First-principles data

1. La2Au3In5 (space group Cmc21): r2SCAN D(EF) with spin-orbit interaction 0.40 per eV per atom
2. IrB (space group P-6m2): r2SCAN D(EF) with spin-orbit interaction 0.41 per eV per atom, binding energy per atom relative to free atoms (SOC included) 6.48 eV/atom